Q: What does r²SCAN give for In₃Ga₂As₃Sb₂ (space group Imm2)?
A: The cell volume is 572.6 Å³ and the number of formula units Z is 2.